According to r2SCAN+U, CrB2O4 [C2/c] has a minimum boron–oxygen bond distance d_min of 1.43 Å and a minimum chromium–oxygen bond distance d_min of 2.03 Å.
At the r2SCAN+D4 level, Ga2AlSb2P [Imm2] shows a hole conductivity effective mass (directional harmonic mean) of 0.164 m₀.
At the DFT-r2SCAN level, LiNdGeO4 [Pbcn] shows a minimum germanium–oxygen bond distance d_min of 1.75 Å, a minimum lithium–oxygen bond distance d_min of 1.99 Å and a minimum neodymium–oxygen bond distance d_min of 2.37 Å.
At the PET-OMat-S (machine-learned potential) level, Ta5Fe [P4/mmm] (+2.4% biaxial strain in the (100) plane, other dimensions held) shows a lowest zone-centre optic mode frequency (negative when imaginary) of 52.64 cm^-1.
According to the study of a defect (r2SCAN, against HSE06's band edges), Hg substituting for Zn (Hg_Zn) in Zn3SeS2 [Cc] has a defect formation energy at mid-gap under the most favorable growth conditions of 0.41 eV.
At the rev-vdW-DF2 level, a (010) slab of Pd5Ag [Cmmm] (17.6 Å slab) (remark: doubtful) shows a DOS within ~0.2 eV of EF of 1.468 states/eV per atom.
According to r2SCAN with HSE06 band edges, In on Cd's site in wurtzite-stannite Cu2CdGeS4 [Pmn21] (in the growth that favours it most) has a defect formation energy at mid-gap of 0.47 eV.
According to DFT-r2SCAN, alpha-dibismuth trimolybdenum dodecaoxide has an E_f of -1.91 eV per atom.
According to BLYP, Lu3ZrRu4 [C2/m] (remark: doubtful: it includes the strain energy of another functional's geometry) has an E_f of -0.58 eV per atom.
According to DFT-r2SCAN, Nb5S4 [I4/m] has an ε2^inter(0.5 eV) of 63, an ε2^inter(0.75 eV) of 46, an ε2^inter(1 eV) of 32, an ε2^inter(1.25 eV) of 26, an ε2^inter(1.5 eV) of 24 and an ε2^inter(2 eV) of 21.
At the DFT-r2SCAN level, LaO(O2) [Cmcm] shows a hole mass parallel to the c-axis of 2.9 m₀ and a hole effective mass along the a axis of 3.3 m₀.
According to DFT-r2SCAN, a dilute solid solution of phosphorus in orthorhombic molybdenum digermanide (remark: it replaces Ge; with a chemical potential of -0.14 eV for the replaced atom) has a solution energy E_sol (elemental solute reference) of -0.66 eV.
According to r2SCAN+U, olivine cobalt(II) orthosilicate has an rms atomic displacement of cobalt per Cartesian direction at 0 K of 0.041 Å, an rms atomic displacement of silicon per Cartesian direction at 0 K of 0.041 Å and an rms atomic displacement of oxygen per Cartesian direction at 0 K of 0.054 Å.
According to r2SCAN+rVV10 shifted to the HSE06 gap, Y6PtI10 [P-1] has a calculated E_onset − Eg of 0.14 eV, a direct absorption edge (α = 10 μm⁻¹) of 1.44 eV, a coefficient of direct absorption for 589 nm light of 12 per μm and a photovoltaic efficiency limit of a 0.5 μm film from direct optical transitions of 28.1 %.
According to DFT-r2SCAN, AgInBr2I2 [P1] has a mean clamped-ion dielectric constant of 3.662 and a long-wavelength refractive index n∞ averaged over polarisation directions of 1.913.
At the DFT-r2SCAN level, aluminium oxide (Al2O3) [P2/c] shows a minimum aluminum–oxygen bond distance d_min of 1.75 Å.
According to r2SCAN+rVV10, TlCaLaCl6 [P-31c] has a n(Tl 6s) per atom summed over filled states of 2.0, an occupied Tl 6s band center relative to the valence band maximum of -2.72 eV, a n(Tl 6p) per atom summed over filled states of 0.7, a n(La 5d) per atom summed over filled states of 1.5, a n(La 4f) per atom summed over filled states of 0.2 and an occupied La 4f band center relative to the valence band maximum of -1.50 eV.
At the DFT-r2SCAN level, Mn2Ga5 [P4/mbm] shows a Mn-3d N(EF) per eV per Mn atom of 0.64, a Ga-4s N(EF) per eV per Ga atom of 0.050 and a Ga-4p N(EF) per eV per Ga atom of 0.17.
According to r2SCAN+rVV10, P42/m PdS(101) on Fm-3m K2Pt(110) has a separation work of 1.55 J/m2, a minimum interfacial distance of 2.24 Å and an interface dipole Δ of 3.41 eV.
At the r2SCAN+rVV10 level, CsLiCeCl6 [P-31c] shows a minimum lithium–chlorine bond distance d_min of 2.57 Å, a minimum cerium–chlorine bond distance d_min of 2.63 Å and a minimum cesium–chlorine bond distance d_min of 3.43 Å.
According to LDA (VWN), Sc3Rh2Pt [P4/mmm] (-3% biaxial strain in (001), no Poisson relaxation) has a calculated energy band gap of 0.00 eV.
According to DFT-r2SCAN, SrAg2ScF8 [P-1] has a G-modulus of 16.5 GPa, a modulus of elasticity of 44.6 GPa, a Poisson ratio of 0.35, a calculated density of 4.89 g/cm^3, a K of 36.4 GPa and a universal anisotropic index of 6.7.
According to r2SCAN+rVV10, magnesium gallium sulfide (MgGa2S4) [R-3m] has a C11 of 116 GPa, a C12 of 43.1 GPa, a C13 of 14.4 GPa, a C33 of 52.9 GPa, a C44 of 14.3 GPa and a C14 of -1.7 GPa.
At the DFT-r2SCAN level, Ca3Si2P4 [P21/c] shows an rms atomic displacement of calcium per Cartesian direction at 0 K of 0.052 Å, an rms atomic displacement of silicon per Cartesian direction at 0 K of 0.048 Å and an rms atomic displacement of phosphorus per Cartesian direction at 0 K of 0.050 Å.